At the r²SCAN level, BaZn(CN2)2 (Pbca) shows a Zn NQCC (absolute value) of 2.86 MHz and a maximum zinc nuclear quadrupole resonance (NQR) frequency of 0.762 MHz.

According to r²SCAN, PbSb2O6-type strontium metaantimonate has a Sb NQCC (absolute value) of 52.5 MHz, a maximum antimony nuclear quadrupole resonance (NQR) frequency of 15.7 MHz, an electric field gradient V_zz at O of -8.64 ×10²¹ V/m², an electric field gradient asymmetry η at the oxygen nucleus of 0.93, an O NQCC (absolute value) of 5.35 MHz and a maximum oxygen nuclear quadrupole resonance (NQR) frequency of 1.43 MHz.

At the r²SCAN level, CaMnOS (P63mc) shows a Mn NQCC (absolute value) of 55.6 MHz, a maximum manganese nuclear quadrupole resonance (NQR) frequency of 16.6 MHz, an electric field gradient V_zz at O of 1.84 ×10²¹ V/m², an electric field gradient asymmetry η at the oxygen nucleus of 0.07, an O NQCC (absolute value) of 1.14 MHz and a maximum oxygen nuclear quadrupole resonance (NQR) frequency of 0.341 MHz.

At the r²SCAN level, La2MgAu4Sn3 (P-4m2) shows a Mg NQCC (absolute value) of 2.40 MHz and a maximum magnesium nuclear quadrupole resonance (NQR) frequency of 0.721 MHz.